First-principles data

Ba2CuO2I (No. 166) by PET-OMAD-S (machine-learned potential) -> unit cell volume (hexagonal axes) 487.1 Å³, number of atoms in the cell 18, volume per atom 27.06 Å³
α-Bi2Se3 by OFR2 -> unit cell volume (hexagonal axes, Z = 3) 430.4 Å³